Calculated properties

DFT-r2SCAN run on Ba2Mg2Pd (C2/c, #15) finished: ΔE_hull = 87 meV per atom, cohesive energy = 2.58 eV per atom, density of states at the Fermi level = 0.70 per eV per atom, bare electronic specific heat coefficient γ = 8.25 mJ/(mol K²), density ρ = 4.29 g/cm³
DFT-r2SCAN run on Ti3Cu4Si6 (I4/mmm, #139) finished: ΔE_hull = 11 meV per atom, cohesive energy = 4.83 eV per atom, density of states at the Fermi level = 0.27 per eV per atom, bare electronic specific heat coefficient γ = 8.2 mJ/(mol K²), density ρ = 5.38 g/cm³
DFT-r2SCAN run on Ta2WCo9 (P4/mmm, #123) finished: ΔE_hull = 59 meV per atom, cohesive energy = 5.55 eV per atom, density of states at the Fermi level = 0.47 per eV per atom, bare electronic specific heat coefficient γ = 13.3 mJ/(mol K²), density ρ = 12.77 g/cm³, formation energy per atom including spin-orbit coupling = -0.013 eV per atom
r²SCAN+rVV10 run on HfSbTe4 (C2/m, #12) finished: ΔE_hull = 54 meV per atom, cohesive energy = 3.74 eV per atom, density of states at the Fermi level = 0.47 per eV per atom, bare electronic specific heat coefficient γ = 6.66 mJ/(mol K²), density ρ = 7.03 g/cm³, formation energy per atom including spin-orbit coupling = -0.495 eV per atom
DFT-r2SCAN run on CuFeIrS4 (Imma) finished: ΔE_hull = 57 meV per atom, cohesive energy = 4.40 eV per atom, density of states at the Fermi level = 0.19 per eV per atom, bare electronic specific heat coefficient γ = 3.15 mJ/(mol K²), density ρ = 6.33 g/cm³, formation energy per atom including spin-orbit coupling = -0.475 eV per atom
DFT-r2SCAN run on ScHfCu (P4/nmm, #129) finished: ΔE_hull = 52 meV per atom, cohesive energy = 4.89 eV per atom, density of states at the Fermi level = 0.77 per eV per atom, bare electronic specific heat coefficient γ = 5.43 mJ/(mol K²), density ρ = 8.34 g/cm³, formation energy per atom including spin-orbit coupling = -0.129 eV per atom
DFT-r2SCAN run on NbRhIrPt (Pmmm, #47) finished: ΔE_hull = 30 meV per atom, cohesive energy = 6.81 eV per atom, density of states at the Fermi level = 0.64 per eV per atom, bare electronic specific heat coefficient γ = 6.04 mJ/(mol K²), density ρ = 16.2 g/cm³, formation energy per atom including spin-orbit coupling = -0.639 eV per atom
DFT-r2SCAN run on Zr5CoRu4 (P4/mmm, #123) finished: ΔE_hull = 6 meV per atom, cohesive energy = 6.47 eV per atom, density of states at the Fermi level = 0.35 per eV per atom, bare electronic specific heat coefficient γ = 8.2 mJ/(mol K²), density ρ = 8.88 g/cm³
DFT-r2SCAN run on Hf3Zr3NiBi2 (P-62m, #189) finished: ΔE_hull = 0.0 meV per atom, cohesive energy = 5.46 eV per atom, density of states at the Fermi level = 0.63 per eV per atom, bare electronic specific heat coefficient γ = 13.23 mJ/(mol K²), density ρ = 10.91 g/cm³, formation energy per atom including spin-orbit coupling = -0.404 eV per atom
DFT-r2SCAN run on LiPd2AgH2 (Cmmm, #65) finished: ΔE_hull = 42 meV per atom, cohesive energy = 3.13 eV per atom, density of states at the Fermi level = 0.15 per eV per atom, bare electronic specific heat coefficient γ = 2.10 mJ/(mol K²), density ρ = 8.29 g/cm³
DFT-r2SCAN run on CrMnFe2N (P4/mmm, #123) finished: ΔE_hull = 206 meV per atom, cohesive energy = 4.31 eV per atom, density of states at the Fermi level = 0.95 per eV per atom, bare electronic specific heat coefficient γ = 11.20 mJ/(mol K²), density ρ = 6.72 g/cm³
DFT-r2SCAN run on LaNi6Ge4 (P-6m2, #187) finished: ΔE_hull = 42 meV per atom, cohesive energy = 4.74 eV per atom, density of states at the Fermi level = 0.59 per eV per atom, bare electronic specific heat coefficient γ = 15.3 mJ/(mol K²), density ρ = 8.44 g/cm³
DFT-r2SCAN run on Pd8AgSe2 (Cm, #8) finished: ΔE_hull = 51 meV per atom, cohesive energy = 3.82 eV per atom, density of states at the Fermi level = 0.53 per eV per atom, bare electronic specific heat coefficient γ = 13.6 mJ/(mol K²), density ρ = 10.48 g/cm³
DFT-r2SCAN run on La2Pt3GaSn4 (P-4m2) finished: ΔE_hull = 48 meV per atom, cohesive energy = 4.96 eV per atom, density of states at the Fermi level = 0.35 per eV per atom, bare electronic specific heat coefficient γ = 8.3 mJ/(mol K²), density ρ = 10.17 g/cm³, formation energy per atom including spin-orbit coupling = -0.867 eV per atom
DFT-r2SCAN run on RhCu6Au2 (P6/mmm) finished: ΔE_hull = 84 meV per atom, cohesive energy = 3.91 eV per atom, density of states at the Fermi level = 0.39 per eV per atom, bare electronic specific heat coefficient γ = 8.37 mJ/(mol K²), density ρ = 12.23 g/cm³, formation energy per atom including spin-orbit coupling = 0.037 eV per atom
DFT-r2SCAN run on MgMn2C (P6_3/mmc, #194) finished: ΔE_hull = 56 meV per atom, cohesive energy = 3.95 eV per atom, density of states at the Fermi level = 0.42 per eV per atom, bare electronic specific heat coefficient γ = 4.00 mJ/(mol K²), density ρ = 4.73 g/cm³
DFT-r2SCAN run on L12 scandium trialuminide (ScAl3) finished: ΔE_hull = 0.0 meV per atom, cohesive energy = 4.18 eV per atom, density of states at the Fermi level = 0.30 per eV per atom, bare electronic specific heat coefficient γ = 2.80 mJ/(mol K²), density ρ = 3.06 g/cm³; vs observed: density = 3.032 g/cm³ (X-ray density)
DFT-r2SCAN run on Y3Fe (Cmcm, #63) finished: ΔE_hull = 103 meV per atom, cohesive energy = 4.16 eV per atom, density of states at the Fermi level = 0.70 per eV per atom, bare electronic specific heat coefficient γ = 6.60 mJ/(mol K²), density ρ = 4.91 g/cm³
DFT-r2SCAN run on La8Co2In3 (Pmn2_1, #31) finished: ΔE_hull = 22 meV per atom, cohesive energy = 4.06 eV per atom, density of states at the Fermi level = 0.68 per eV per atom, bare electronic specific heat coefficient γ = 20.8 mJ/(mol K²), density ρ = 6.82 g/cm³
DFT-r2SCAN run on TmPd2In (Fm-3m, #225) finished: ΔE_hull = 0.0 meV per atom, density of states at the Fermi level = 0.45 per eV per atom, bare electronic specific heat coefficient γ = 4.24 mJ/(mol K²), density ρ = 11.08 g/cm³
DFT-r2SCAN run on Y3RhIn3Sn2 (P-62m, #189) finished: ΔE_hull = 0.0 meV per atom, cohesive energy = 4.27 eV per atom, density of states at the Fermi level = 0.27 per eV per atom, bare electronic specific heat coefficient γ = 5.76 mJ/(mol K²), density ρ = 7.31 g/cm³, formation energy per atom including spin-orbit coupling = -0.771 eV per atom
DFT-r2SCAN run on Cr3Mn (Immm, #71) finished: ΔE_hull = 41 meV per atom, cohesive energy = 3.38 eV per atom, density of states at the Fermi level = 0.62 per eV per atom, bare electronic specific heat coefficient γ = 5.88 mJ/(mol K²), density ρ = 6.43 g/cm³
DFT-r2SCAN run on NaTcRhP2 (I-4m2, #119) finished: ΔE_hull = 0.0 meV per atom, cohesive energy = 4.64 eV per atom, density of states at the Fermi level = 0.54 per eV per atom, bare electronic specific heat coefficient γ = 6.35 mJ/(mol K²), density ρ = 6.05 g/cm³
DFT-r2SCAN run on Nb6NiRu5 (C2/m, #12) finished: ΔE_hull = 67 meV per atom, cohesive energy = 6.46 eV per atom, density of states at the Fermi level = 0.72 per eV per atom, bare electronic specific heat coefficient γ = 20.5 mJ/(mol K²), density ρ = 10.01 g/cm³